Simulation summary

ZrO2 (P42/nmc), (101) surface
functional: r2SCAN+rVV10
surface ionization potential: 7.3 eV

monoclinic GePO₃F (P2₁/c), at T = 300 K
functional: r2SCAN+rVV10
median mean free path (MFP) of heat-conducting phonons: 10 nm
thermal-conductivity-weighted median phonon group velocity: 2.1 km s⁻¹
median lifetime of heat-carrying phonons: 5.0 ps

orthorhombic ZrTiAuN (Cmcm)
functional: r2SCAN meta-GGA
plasma energy ħω_p: 3.02 eV
square root of the mean-square Fermi velocity: 4.03 ×10⁵ m/s
ρλ: 24.3 ×10⁻¹⁶ Ω m²
smallest principal plasma frequency: 2.45 eV
maximum plasma frequency: 3.66 eV
best-axis ρλ: 17.7 ×10⁻¹⁶ Ω m²

Ru(Cu) alloy at 700 K
functional: r2SCAN meta-GGA
grain boundary segregation free energy: -0.552 eV
minimum segregation energy: -0.694 eV
misfit volume ΔV: -1.188 Å³

orthorhombic Sc₃AlC₄ (Immm)
functional: isotropic Eliashberg theory in r2SCAN
isotropic Migdal–Eliashberg critical temperature: 0.0 K

In5AlSb6 (R3)
functional: DFT (PBEsol)
E_form: -0.1 eV per atom

film of Fm-3m Ag(111) on Pnma LaBO₃(011)
functional: r2SCAN+rVV10
minimum interfacial distance: 2.57 angstrom
interface dipole (ID): 1.47 eV

monoclinic Ca₂HfVO₆ (P2₁/c)
functional: r2SCAN+U shifted to the HSE06 gap
refractive index extrapolated to infinite wavelength: 2.13
clamped-ion dielectric permittivity ε(∞): 4.54
refractive index n (λ = 589 nm): 2.23
double refraction at long wavelengths: 0.056
optical birefringence at 589 nm: 0.064
lowest photon energy with direct absorption coefficient α_dir ≥ 1 μm⁻¹: 2.77 eV

tetragonal LiPdH (P4/mmm)
functional: r2SCAN meta-GGA
remark: metallic, and in good metals electrons carry most of the heat
PBEsol Wiedemann-Franz electronic thermal conductivity κ_el at 300 K: 100 W m-1 K-1
K/G: 2.14
v_l: 4.79 km s⁻¹
speed of sound (transverse waves): 2.57 km s⁻¹
average sound velocity: 2.87 km s⁻¹
Debye characteristic temperature: 395 K
minimum lattice thermal conductivity κ_min: 1.2 W m-1 K-1

cubic ScRhIrAl (F-43m)
functional: r2SCAN meta-GGA
plasma energy ħω_p: 2.53 eV
square root of the mean-square Fermi velocity: 6.54 ×10⁵ m/s
ρλ: 52.1 ×10⁻¹⁶ Ω m²

orthorhombic TbPS (Pnma), at T = 300 K
functional: r2SCAN meta-GGA
size of cubic forces relative to harmonic forces in per cent for classical thermal motion: 17
Γ_4ph as a percentage of Γ_total for heat-carrying phonons: 5
percentage contribution of tunneling to thermal conductivity: 3

tetragonal Ti₄TaIn₃ (I4/mmm)
functional: r2SCAN meta-GGA
plasma energy ħω_p: 1.81 eV
square root of the mean-square Fermi velocity: 2.35 ×10⁵ m/s
ρλ: 36.4 ×10⁻¹⁶ Ω m²
smallest principal plasma frequency: 1.51 eV
maximum plasma frequency: 1.94 eV
best-axis ρλ: 31.9 ×10⁻¹⁶ Ω m²

orthorhombic SnBrCl (Pnma)
functional: r2SCAN+rVV10 shifted to the HSE06 gap
real part of the refractive index for E ∥ a at 589 nm: 2.37
n_b(589 nm): 2.54
c-axis refractive index at 589 nm: 2.40

orthorhombic RhZn₂ (Pnma)
functional: r2SCAN meta-GGA
ε_2 at 3 eV excluding the intraband (Drude) term: 9.9
ε_2 at 5 eV excluding the intraband (Drude) term: 9.5

hexagonal BaSnSi₃O₉ (P-6c2)
functional: r2SCAN meta-GGA
strain ε of the best symmetry-retaining coincidence lattice with 4H-SiC(0001): 8.9 %
minimal coincident interface area (MCIA) with 4H-SiC(0001) at 2% tolerance: 156 Å²
lattice mismatch strain on 4H-SiC(0001) (best simple match that preserves symmetry): 8.9 %
misfit strain for the best simple match to 4H-SiC(0001): 8.9 %

tetragonal NbF₄ (I4/mmm), atomically thin sheet, N = 3 layers
functional: r2SCAN+rVV10
cleavage energy: 0.5 J/m^2